Calculated properties

Within r2SCAN+rVV10, Cs2RuCl7 (space group Fm-3m) is found to have a unit cell volume of 1214 Å³, a number of formula units Z of 4 and a volume per atom of 30.34 Å³.
V2OF5 (space group C2) was studied in SevenNet-l3i5 (machine-learned potential), where its unit cell volume (Z = 2) equals 220.6 Å³.
Within r2SCAN, LaGaGe2 (space group P4/mmm) is found to have a unit cell volume of 87.68 Å³ and a number of formula units Z of 1.
Within r2SCAN, L21 ScNi2Al is found to have a unit cell volume (16 atoms) of 216.8 Å³.
NaLiMn2Cl6 (space group R3) was studied in SevenNet-0 (machine-learned potential), where its unit cell volume (hexagonal axes) equals 678.8 Å³ and its number of formula units Z equals 3.
Within rigid-ion Morse (force field), MgZn2SiO5 (space group P4/nmm) is found to have a unit cell volume (Z = 2) of 188.9 Å³ and a volume per atom of 10.49 Å³.
LaCo (space group R-3m) was studied in r2SCAN+rVV10, where its unit cell volume (hexagonal axes) equals 302.3 Å³, its number of atoms in the cell equals 12 and its volume per atom equals 25.19 Å³.
Within r2SCAN+rVV10, HfZr3Ni2 (space group P4mm) is found to have a unit cell volume of 108.7 Å³ and a number of formula units Z of 1.
Within r2SCAN+U, Cs2KCo2O5 (space group Cm) is found to have a unit cell volume of 464.8 Å³ and a number of atoms in the cell of 20.
Within r2SCAN+rVV10, Bi2Ni2S5 (space group P63/mmc) is found to have a unit cell volume (Z = 2) of 383.0 Å³.
InBiO2 (space group P63/mmc) was studied in LDA, where its unit cell volume (Z = 2) equals 131.7 Å³.
Pb3F5I (space group Cmc21) was studied in PBEsol, where its unit cell volume equals 709.7 Å³ and its number of formula units Z equals 4.
YCoAl3 (space group Pnma) was studied in r2SCAN, where its unit cell volume equals 346.2 Å³ and its number of atoms in the cell equals 20.
Mn2CoPt2Pd3 (space group Amm2) was studied in PET-OMat-S (machine-learned potential), where its unit cell volume equals 233.0 Å³, its number of formula units Z equals 2 and its volume per atom equals 14.56 Å³.
Within LDA, Cs2AlH4F (space group P4/mmm) is found to have a unit cell volume (Z = 1) of 143.6 Å³.
Within HSE06+D3, AgI (space group P4/nmm) is found to have a unit cell volume of 346.3 Å³, a number of atoms in the cell of 12 and a volume per atom of 28.86 Å³.
Rb2PbO3 (space group Cmc21) was studied in PET-MAD-S 1.6 (machine-learned potential), where its unit cell volume equals 492.3 Å³ and its number of formula units Z equals 4.
Within PET-OMAD-S (machine-learned potential), Sr4ScNbSe8 (space group C2/m) is found to have a unit cell volume of 783.4 Å³ and a number of formula units Z of 2.
Within PBEsol, CsRbNa2S2 (space group P4mm) is found to have a unit cell volume (6 atoms) of 169.9 Å³.
Within EAM (force field), Ti2CoNi3Al10 (space group Amm2) (remark: doubtful: it relaxed to a cell whose proportions differ from the given one's by over 8%) is found to have a unit cell volume of 496.5 Å³, a number of atoms in the cell of 32 and a volume per atom of 15.51 Å³.
Within PBE, BaPbZr2O6 (space group Pmm2) is found to have a unit cell volume (10 atoms) of 150.9 Å³ and a volume per atom of 15.09 Å³.
Within r2SCAN+D3(BJ), Rb2PdF2IBr (space group Pm) is found to have a unit cell volume (Z = 1) of 190.1 Å³ and a volume per atom of 27.15 Å³.
Ta5HgBi2 (space group P4/mmm) was studied in r2SCAN, where its unit cell volume equals 184.0 Å³ and its number of atoms in the cell equals 8.
KTi3Bi5 (space group P6/mmm) was studied in r2SCAN+rVV10, where its unit cell volume equals 261.6 Å³ and its number of formula units Z equals 1.
Within PET-OMat-S (machine-learned potential), Ti2TaSn (space group P4/mmm) is found to have a unit cell volume of 73.26 Å³ and a number of atoms in the cell of 4.
Ba2Sb2O2Te3 (space group C2/m) was studied in PBEsol, where its unit cell volume equals 511.5 Å³ and its number of formula units Z equals 2.
Within MACE-MPA-0+D3(BJ) (machine-learned potential), Hf2SnS4Se2 (space group P3m1) is found to have a unit cell volume of 205.5 Å³ and a number of formula units Z of 1.
C4H8N10S8 (space group P-1) was studied in BLYP+D3, where its unit cell volume (Z = 1) equals 406.8 Å³.
Within r2SCAN, Sr2LaGaO5 (space group Pna21) is found to have a unit cell volume (36 atoms) of 541.4 Å³ and a volume per atom of 15.04 Å³.
ZrSHCl (space group R3m) was studied in rVV10, where its unit cell volume (hexagonal axes) equals 207.6 Å³ and its number of atoms in the cell equals 12.
La2CoO4 (space group I4/mmm) was studied in r2SCAN, where its unit cell volume equals 203.3 Å³, its number of atoms in the cell equals 14 and its volume per atom equals 14.52 Å³.
CoTe2I (space group C2/m) was studied in r2SCAN+rVV10, where its unit cell volume (Z = 4) equals 424.5 Å³ and its volume per atom equals 26.53 Å³.